| Formula | Method | Radiative B coefficient [10⁻¹⁰ cm³/s] |
|---|---|---|
| strained GaIn3As3P with ε = −2% | golden rule on k·p from HSE with spin-orbit coupling, exact exchange interpolated by composition | 0.974 |